Crystal, Space group, Method, Remark, Result
rhombohedral Zn2Hg2BeSe5, #160, DFT (PBEsol), -, G_H 21.41 GPa; aggregate Young's modulus Y (VRH) 57.27 GPa; C11 81.52 GPa; C12 43.14 GPa; C13 41.93 GPa; C33 119.2 GPa
CdO, F-43m, DFT (r2SCAN), -, G_H 15.74 GPa; aggregate Young's modulus Y (VRH) 45.04 GPa; energy relative to wurtzite 14.47 meV/atom; Poisson's ratio (Voigt–Reuss–Hill average) 0.430
trigonal InSiS3, #162, PET-MAD-S 1.6+D3(BJ) (machine-learned potential), -, G_H 20.18 GPa; aggregate Young's modulus Y (VRH) 51.19 GPa; C11 122.1 GPa; C12 38.57 GPa; C13 10.15 GPa; C33 36.60 GPa
tetragonal Zn4SSeTe2, #82, Stillinger-Weber (force field), -, G_H 33.37 GPa; aggregate Young's modulus Y (VRH) 88.23 GPa; C11 113.8 GPa; C12 62.00 GPa; C13 67.92 GPa; C33 121.4 GPa
SrCuInSe3, P21/m, DFT (PBEsol), -, G_H 25.37 GPa; aggregate Young's modulus Y (VRH) 64.64 GPa; Poisson's ratio (Voigt–Reuss–Hill average) 0.274; longitudinal wave velocity of the polycrystalline aggregate 3.743 km/s; transverse elastic wave velocity in the polycrystal 2.089 km/s
monoclinic ZrSc4S, #15, MACE-MPA-0 (machine-learned potential), -, G_H 29.62 GPa; aggregate Young's modulus Y (VRH) 77.10 GPa; Poisson's ratio (Voigt–Reuss–Hill average) 0.301; longitudinal wave velocity of the polycrystalline aggregate 5.351 km/s; transverse elastic wave velocity in the polycrystal 2.854 km/s; elastic-constant Debye temperature T_D 333.5 K
YBiV2O8, I-4m2, DFT (PBEsol), -, G_H 43.29 GPa; aggregate Young's modulus Y (VRH) 116.8 GPa; max. Γ phonon freq. (computed cell) 877.9 1/cm; mixing energy relative to BiVO4 and YVO4 in the I41/amd structure 5.322 meV/atom; Poisson's ratio (Voigt–Reuss–Hill average) 0.349; longitudinal wave velocity of the polycrystalline aggregate 5.924 km/s
cubic PdRuSi, #216, PET-OMAD-S (machine-learned potential), -, G_H 64.28 GPa; aggregate Young's modulus Y (VRH) 175.3 GPa; C11 372.2 GPa; C12 135.6 GPa; C44 41.67 GPa; Poisson's ratio (Voigt–Reuss–Hill average) 0.364
trigonal AlNi2Si2, #164, MACE-MPA-0 (machine-learned potential), -, G_H 62.49 GPa; aggregate Young's modulus Y (VRH) 164.8 GPa; C11 231.1 GPa; C12 102.0 GPa; C13 100.3 GPa; C33 303.8 GPa
monoclinic YS2, #14, PET-OMat-S (machine-learned potential), -, G_H 42.47 GPa; aggregate Young's modulus Y (VRH) 107.6 GPa; Poisson's ratio (Voigt–Reuss–Hill average) 0.266; longitudinal wave velocity of the polycrystalline aggregate 5.638 km/s; transverse elastic wave velocity in the polycrystal 3.181 km/s; elastic-constant Debye temperature T_D 386.9 K
cubic GaSc3O, #221, SevenNet-l3i5 (machine-learned potential), -, G_H 52.22 GPa; aggregate Young's modulus Y (VRH) 124.8 GPa; C11 142.7 GPa; C12 31.06 GPa; C44 49.96 GPa; Poisson's ratio (Voigt–Reuss–Hill average) 0.195
rhombohedral Zn2Rh6Ca3Sr, #160, PET-OMat-S (machine-learned potential), -, G_H 37.98 GPa; aggregate Young's modulus Y (VRH) 100.8 GPa; max. Γ phonon freq. (computed cell) 236.9 1/cm; mixing energy relative to Sr2Rh3Zn and Ca2Rh3Zn in the R-3m structure 4.131 meV/atom; Poisson's ratio (Voigt–Reuss–Hill average) 0.327; longitudinal wave velocity of the polycrystalline aggregate 4.553 km/s
SbGaSSe2, R3m, rVV10, -, G_H 14.88 GPa; aggregate Young's modulus Y (VRH) 39.18 GPa; C11 73.73 GPa; C12 27.51 GPa; C13 19.16 GPa
monoclinic Pd2CoMn, #12, PET-OMat-S (machine-learned potential), -, G_H 58.98 GPa; aggregate Young's modulus Y (VRH) 155.0 GPa; Poisson's ratio (Voigt–Reuss–Hill average) 0.314; longitudinal wave velocity of the polycrystalline aggregate 4.750 km/s; transverse elastic wave velocity in the polycrystal 2.472 km/s; elastic-constant Debye temperature T_D 341.3 K
orthorhombic Co4LuSrGe4, #65, PET-OMat-S (machine-learned potential), -, G_H 60.58 GPa; aggregate Young's modulus Y (VRH) 152.5 GPa; max. Γ phonon freq. (computed cell) 289.6 1/cm; mixing energy relative to LuCo2Ge2 and SrCo2Ge2 in the I4/mmm structure 26.72 meV/atom; Poisson's ratio (Voigt–Reuss–Hill average) 0.259; longitudinal wave velocity of the polycrystalline aggregate 4.828 km/s
rhombohedral ReSrF6, #148, SevenNet-0+D3(BJ) (machine-learned potential), doubtful: it relaxed to a cell whose proportions differ from the given one's by over 8%, G_H 6.95 GPa; aggregate Young's modulus Y (VRH) 17.51 GPa; C11 17.00 GPa; C12 4.74 GPa; C13 12.57 GPa; C33 29.37 GPa
ScAl2N3, I-4m2, BEEF-vdW, -, G_H 73.74 GPa; aggregate Young's modulus Y (VRH) 193.4 GPa; C11 321.8 GPa; C12 48.45 GPa; C13 138.4 GPa
CsNbCl6, F-43m, DFT (r2SCAN), -, G_H 2.51 GPa; aggregate Young's modulus Y (VRH) 6.67 GPa; C11 8.60 GPa; C12 5.54 GPa; C44 3.48 GPa
tetragonal ScGaCu2S4, #121, MACE-MPA-0 (machine-learned potential), -, G_H 19.57 GPa; aggregate Young's modulus Y (VRH) 53.67 GPa; C11 88.46 GPa; C12 70.64 GPa; C13 58.47 GPa; C33 79.26 GPa
Sc4TiMnCu6, P-3m1, PET-OMat-S (machine-learned potential), -, G_H 38.92 GPa; aggregate Young's modulus Y (VRH) 102.5 GPa; C11 149.4 GPa; C12 59.19 GPa; C13 64.16 GPa; C33 163.6 GPa
orthorhombic SnCoLa2, #62, MACE-MPA-0 (machine-learned potential), -, G_H 18.16 GPa; aggregate Young's modulus Y (VRH) 47.94 GPa; Poisson's ratio (Voigt–Reuss–Hill average) 0.320; longitudinal wave velocity of the polycrystalline aggregate 3.185 km/s; transverse elastic wave velocity in the polycrystal 1.639 km/s; elastic-constant Debye temperature T_D 180.0 K
monoclinic Bi2Ag2Ba2Se3S3, #6, MACE-MPA-0 (machine-learned potential), -, G_H 14.20 GPa; aggregate Young's modulus Y (VRH) 37.50 GPa; Poisson's ratio (Voigt–Reuss–Hill average) 0.321; longitudinal wave velocity of the polycrystalline aggregate 2.998 km/s; transverse elastic wave velocity in the polycrystal 1.540 km/s; elastic-constant Debye temperature T_D 167.7 K
monoclinic Ga2Al6As6BiSb, #8, PET-MAD-S 1.6 (machine-learned potential), -, G_H 34.81 GPa; aggregate Young's modulus Y (VRH) 87.84 GPa; max. Γ phonon freq. (computed cell) 370.9 1/cm; Poisson's ratio (Voigt–Reuss–Hill average) 0.262; longitudinal wave velocity of the polycrystalline aggregate 4.877 km/s; transverse elastic wave velocity in the polycrystal 2.771 km/s
tetragonal Al3Rh2Fe, #123, DFT (PBEsol), -, G_H 122.9 GPa; aggregate Young's modulus Y (VRH) 308.1 GPa; C11 356.5 GPa; C12 131.5 GPa; C13 134.4 GPa; C33 358.2 GPa
tetragonal BiLi3Se4, #121, PET-OMat-S (machine-learned potential), -, G_H 8.47 GPa; aggregate Young's modulus Y (VRH) 22.74 GPa; C11 29.53 GPa; C12 21.53 GPa; C13 19.15 GPa; C33 37.25 GPa
orthorhombic Ca2GeSb2, #36, PET-OMat-S (machine-learned potential), -, G_H 15.45 GPa; aggregate Young's modulus Y (VRH) 40.67 GPa; Poisson's ratio (Voigt–Reuss–Hill average) 0.316; longitudinal wave velocity of the polycrystalline aggregate 3.593 km/s; transverse elastic wave velocity in the polycrystal 1.864 km/s; elastic-constant Debye temperature T_D 200.8 K
orthorhombic SnCd4Te5, #71, PET-OMAD-S (machine-learned potential), -, G_H 22.76 GPa; aggregate Young's modulus Y (VRH) 59.21 GPa; Poisson's ratio (Voigt–Reuss–Hill average) 0.301; longitudinal wave velocity of the polycrystalline aggregate 3.318 km/s; transverse elastic wave velocity in the polycrystal 1.771 km/s; elastic-constant Debye temperature T_D 194.9 K
HgS, C2, r2SCAN+D3(BJ), -, G_H 13.84 GPa; aggregate Young's modulus Y (VRH) 34.51 GPa; C11 38.10 GPa; C12 9.57 GPa; C13 15.78 GPa; C33 49.55 GPa
AuAgIn4, P4/mmm, PET-OMAD-S (machine-learned potential), -, G_H 12.36 GPa; aggregate Young's modulus Y (VRH) 34.73 GPa; Poisson's ratio (Voigt–Reuss–Hill average) 0.405; longitudinal wave velocity of the polycrystalline aggregate 2.926 km/s; transverse elastic wave velocity in the polycrystal 1.169 km/s; elastic-constant Debye temperature T_D 137.9 K
tetragonal TiCrCN, #99, SevenNet-l3i5 (machine-learned potential), -, G_H 113.1 GPa; aggregate Young's modulus Y (VRH) 287.8 GPa; C11 425.9 GPa; C12 213.3 GPa; C13 116.0 GPa; C33 256.7 GPa
tetragonal MnLaAs, #129, HSE06+D3(BJ), doubtful, G_H 50.58 GPa; aggregate Young's modulus Y (VRH) 124.8 GPa; C11 147.2 GPa; C12 64.53 GPa; C13 43.25 GPa; C33 117.3 GPa
hexagonal TaLuN2, #194, MACE-MPA-0 (machine-learned potential), -, G_H 199.1 GPa; aggregate Young's modulus Y (VRH) 494.7 GPa; C11 585.7 GPa; C12 213.4 GPa; C13 165.1 GPa; C33 622.6 GPa